β-Ga2O3 (C2/m), C on O's site next to interstitial Ga by HSE06 (remark: C_O–Ga_i(+6) may not be converged) → total spin moment for q = +6 1 μB
MgO (magnesium oxide) (#225), vacancy–Na defect pair (Vac_O–Na_Mg) by HSE06 → total spin moment for q = +1 0 μB, total spin moment for q = 0 1 μB, total spin moment for q = -1 0 μB
α-quartz silica (#154), Cu–S defect pair (Cu_i–S_O) by HSE06 (remark: the host may rearrange around S_O–Cu_i(-1)) → total spin moment for q = -1 0 μB
wurtzite gallium nitride (#186), S–P defect pair (S_N–P_N) by HSE06 → total spin moment for q = +1 0 μB
molybdenite (molybdenum disulfide) (#194), P–Cl defect pair (P_S–Cl_S) by HSE06 → total spin moment for q = 0 0 μB, total spin moment for q = -1 1 μB
InGaZnO4 (IGZO) (#10), Hf–Al defect pair (Hf_In–Al_Ga), compositionally ordered alloy by HSE06 → total spin moment for q = +1 0 μB
tetragonal germanium dioxide, vacancy–Sb defect pair (Vac_Ge–Sb_Ge) by HSE06 (remark: the host may rearrange around Sb_Ge–v_Ge(+3); a lower state of Sb_Ge–v_Ge(+3) may be missing) → total spin moment for q = +3 2 μB
zinc-blende gallium arsenide (#216), Li–B defect pair (Li_i–B_Ga) by HSE06 → total spin moment for q = +1 0 μB
CuAu-I ordered GaInAs2 (#115), vacancy–S defect pair (Vac_As–S_As), compositionally ordered alloy by HSE06 → total spin moment for q = +2 0 μB, total spin moment for q = 0 0 μB
HfSiO4 (I41/amd), Al on Si's site next to Si on Hf's site by HSE06 (remark: Al_Si–Si_Hf can rearrange into a lower defect; the host may rearrange around Al_Si–Si_Hf(+2); another spin is within 0.1 eV) → total spin moment for q = +2 3 μB
zinc-blende AlAs (F-43m), O on As's site next to Te on As's site by HSE06 → total spin moment for q = +2 0 μB
monoclinic hafnium oxide, Si–Sc defect pair (Si_Hf–Sc_Hf) by HSE06 → total spin moment for q = +2 3 μB, total spin moment for q = 0 1 μB, total spin moment for q = -1 0 μB, total spin moment for q = -2 1 μB
zinc-blende indium phosphide (#216), In-site Si by HSE06 → total spin moment for q = +1 0 μB
germanium-I, In–Bi defect pair (In_Ge–Bi_Ge) by HSE06 → total spin moment for q = 0 0 μB
bixbyite indium oxide (#206), Sn–Si defect pair (Sn_In–Si_In) by HSE06 → total spin moment for q = +2 0 μB
sinoite (disilicon dinitride oxide), vacant N site by HSE06 (remark: v_N(+3) can rearrange into a lower defect; v_N can rearrange into a lower defect) → total spin moment for q = +3 0 μB
A-type lanthanum oxide, Si–Ge defect pair (Si_La–Ge_La) by HSE06 (remark: some electrons of Ge_La–Si_La(-4) may be the host's own; Ge_La–Si_La(-4) may not be converged; the host may rearrange around Ge_La–Si_La(-4)) → total spin moment for q = -4 0 μB
monoclinic zirconia (#14), Cl–C defect pair (Cl_O–C_O) by HSE06 (remark: a level of C_O–Cl_O may be missing) → total spin moment for q = +4 1 μB, total spin moment for q = +3 0 μB, total spin moment for q = -1 0 μB, total spin moment for q = -2 1 μB
anatase TiO2 (I41/amd), Nb on Ti's site next to interstitial H by HSE06 → total spin moment for q = +2 0 μB
α-alumina (#167), Zn–C defect pair (Zn_Al–C_Al) by HSE06 (remark: C_Al–Zn_Al(-6) has rearranged away from the named sites; the host may rearrange around C_Al–Zn_Al(-6); C_Al–Zn_Al(-6) may not be converged) → total spin moment for q = -6 0 μB
w-aluminum nitride, Ti–C defect pair (Ti_Al–C_N) by HSE06 (remark: C_N–Ti_Al(+4) may not be converged) → total spin moment for q = +4 0 μB
C-type scandium oxide, vacancy–Zr defect pair (Vac_O–Zr_Sc) by HSE06 → total spin moment for q = +3 0 μB, total spin moment for q = +2 1 μB, total spin moment for q = +1 0 μB, total spin moment for q = 0 1 μB, total spin moment for q = -1 0 μB, total spin moment for q = -2 1 μB
diamond (carbon), Si–N defect pair (Si_C–N_C) by HSE06 → total spin moment for q = +1 0 μB, total spin moment for q = 0 1 μB, total spin moment for q = -1 0 μB
rhombohedral lanthanum aluminate (#167), vacancy–F defect pair (Vac_Al–F_O) by HSE06 (remark: the host may rearrange around F_O–v_Al(+2); a level of F_O–v_Al may be missing) → total spin moment for q = +2 2 μB